DFT results

r2SCAN+rVV10 run on trigonal CdCl₆NpTl (P-31c, No. 163) finished: magnetisation = 0.17 T